Computed values

We ran r²SCAN+rVV10 and r²SCAN on SrZnCl4 [I41/a] and found that its electron Fröhlich coupling constant is 3.28, its binding energy of the electron polaron is 82 meV, its electron polaron mass is 0.86 m₀, its Fröhlich polaron coupling constant for holes is 8.08 and its average ħω_LO is 24 meV. When Sc(NH<sub>3</sub>)Cl<sub>3</sub> [P-1] is calculated with r²SCAN+rVV10 and r²SCAN, the electron Fröhlich coupling constant is 7.03 and the average ħω_LO is 37 meV. When InSb<sub>2</sub>S<sub>4</sub>Cl [C2/m] is calculated with r²SCAN+rVV10 and r²SCAN, the electron Fröhlich coupling constant is 1.33, the binding energy of the electron polaron is 34 meV, the electron polaron mass is 0.48 m₀, the Fröhlich polaron coupling constant for holes is 2.02, the h⁺ polaron binding energy is 52 meV and the polaron-renormalized hole effective mass is 1.3 m₀. When y-Y<sub>2</sub>Si<sub>2</sub>O<sub>7</sub> is calculated with r²SCAN, the electron Fröhlich coupling constant is 2.19, the binding energy of the electron polaron is 157 meV, the electron polaron mass is 0.76 m₀, the Fröhlich polaron coupling constant for holes is 7.72 and the average ħω_LO is 70 meV. We ran r²SCAN on RbGaH2 [Pnma] and found that its electron Fröhlich coupling constant is 1.29, its binding energy of the electron polaron is 52 meV, its Fröhlich polaron coupling constant for holes is 1.72, its h⁺ polaron binding energy is 69 meV, its polaron-renormalized hole effective mass is 0.46 m₀ and its average ħω_LO is 40 meV. When Ba3PtS2 [Immm] is calculated with r²SCAN+rVV10 and r²SCAN, the electron Fröhlich coupling constant is 2.08, the binding energy of the electron polaron is 53 meV, the electron polaron mass is 1.1 m₀ and the average ħω_LO is 25 meV. When YAlO3 [Imma] is calculated with r²SCAN, the electron Fröhlich coupling constant is 2.57, the binding energy of the electron polaron is 197 meV, the electron polaron mass is 1.4 m₀ and the average ħω_LO is 74 meV. We ran r²SCAN+rVV10 and r²SCAN on ZnAl2Te3Se [P1] and found that its electron Fröhlich coupling constant is 0.375, its binding energy of the electron polaron is 12 meV, its electron polaron mass is 0.24 m₀, its Fröhlich polaron coupling constant for holes is 0.628, its h⁺ polaron binding energy is 20 meV and its average ħω_LO is 32 meV. When LiTa3O8 [C2/c] is calculated with r²SCAN, the electron Fröhlich coupling constant is 2.71, the binding energy of the electron polaron is 234 meV, the electron polaron mass is 2.5 m₀, the Fröhlich polaron coupling constant for holes is 3.71, the h⁺ polaron binding energy is 324 meV and the polaron-renormalized hole effective mass is 7.5 m₀. We ran r²SCAN on NaLiB<sub>2</sub>N<sub>2</sub>H<sub>10</sub> [P-1] and found that its electron Fröhlich coupling constant is 5.00, its binding energy of the electron polaron is 272 meV and its average ħω_LO is 51 meV. When KLuS<sub>2</sub> [R-3m] is calculated with r²SCAN, the electron Fröhlich coupling constant is 1.92, the binding energy of the electron polaron is 70 meV, the electron polaron mass is 0.81 m₀, the Fröhlich polaron coupling constant for holes is 2.21, the h⁺ polaron binding energy is 81 meV and the polaron-renormalized hole effective mass is 1.3 m₀. When Ca2Al2Sn2O9 [Pbcn] is calculated with r²SCAN, the electron Fröhlich coupling constant is 1.73, the binding energy of the electron polaron is 125 meV, the electron polaron mass is 0.56 m₀ and the average ħω_LO is 70 meV. When Cu<sub>3</sub>POSe<sub>3</sub> [Cm] is calculated with r²SCAN, the electron Fröhlich coupling constant is 0.338, the binding energy of the electron polaron is 8.7 meV, the electron polaron mass is 0.26 m₀, the Fröhlich polaron coupling constant for holes is 0.547, the h⁺ polaron binding energy is 14 meV and the polaron-renormalized hole effective mass is 0.67 m₀. When Sr6N2Te3 [R-3c] is calculated with r²SCAN+rVV10 and r²SCAN, the electron Fröhlich coupling constant is 1.11, the binding energy of the electron polaron is 36 meV, the electron polaron mass is 0.32 m₀, the Fröhlich polaron coupling constant for holes is 1.84, the h⁺ polaron binding energy is 59 meV and the polaron-renormalized hole effective mass is 0.98 m₀. We ran r²SCAN+U on Sr<sub>2</sub>CoNbO<sub>6</sub> [Fm-3m] and found that its electron Fröhlich coupling constant is 1.80, its binding energy of the electron polaron is 135 meV, its Fröhlich polaron coupling constant for holes is 3.85 and its h⁺ polaron binding energy is 297 meV. When LiLuF4 [I41/a] is calculated with r²SCAN, the electron Fröhlich coupling constant is 3.71, the binding energy of the electron polaron is 216 meV, the electron polaron mass is 1.3 m₀ and the average ħω_LO is 55 meV. When Ba<sub>3</sub>Sc<sub>2</sub>O<sub>5</sub>F<sub>2</sub> [I4/mmm] is calculated with r²SCAN, the electron Fröhlich coupling constant is 2.81, the binding energy of the electron polaron is 163 meV, the electron polaron mass is 1.1 m₀, the Fröhlich polaron coupling constant for holes is 5.85 and the average ħω_LO is 56 meV. When Cu2ZnSnS4 [I-42m] is calculated with r²SCAN, the electron Fröhlich coupling constant is 0.150, the binding energy of the electron polaron is 5.3 meV, the electron polaron mass is 0.11 m₀, the Fröhlich polaron coupling constant for holes is 0.359 and the h⁺ polaron binding energy is 13 meV. We ran r²SCAN on K<sub>2</sub>C<sub>3</sub>O<sub>3</sub>N<sub>3</sub>H [Cmcm] and found that its electron Fröhlich coupling constant is 10.1, its Fröhlich polaron coupling constant for holes is 13.1 and its average ħω_LO is 38 meV. We ran r²SCAN+rVV10 and r²SCAN on BaSn<sub>2</sub>S<sub>3</sub> [P2<sub>1</sub>/m] and found that its electron Fröhlich coupling constant is 1.70, its binding energy of the electron polaron is 46 meV, its electron polaron mass is 0.86 m₀, its Fröhlich polaron coupling constant for holes is 1.50, its h⁺ polaron binding energy is 40 meV and its polaron-renormalized hole effective mass is 0.89 m₀. We ran r²SCAN on AgZnF5 [P-1] and found that its electron Fröhlich coupling constant is 2.48, its binding energy of the electron polaron is 84 meV and its average ħω_LO is 33 meV. We ran r²SCAN on Ga<sub>2</sub>GeSe [I-42d] and found that its electron Fröhlich coupling constant is 0.097, its binding energy of the electron polaron is 2.6 meV, its electron polaron mass is 0.055 m₀, its Fröhlich polaron coupling constant for holes is 0.323, its h⁺ polaron binding energy is 8.5 meV and its polaron-renormalized hole effective mass is 0.62 m₀. We ran r²SCAN on Sc2(CN2)3 [C2/m] and found that its electron Fröhlich coupling constant is 2.49, its binding energy of the electron polaron is 167 meV, its electron polaron mass is 2.0 m₀, its Fröhlich polaron coupling constant for holes is 2.62, its h⁺ polaron binding energy is 178 meV and its polaron-renormalized hole effective mass is 2.7 m₀. When Dy<sub>3</sub>WO<sub>6</sub>(BO<sub>3</sub>) [P6<sub>3</sub>] is calculated with r²SCAN, the electron Fröhlich coupling constant is 4.22, the binding energy of the electron polaron is 297 meV, the electron polaron mass is 7.7 m₀ and the average ħω_LO is 66 meV.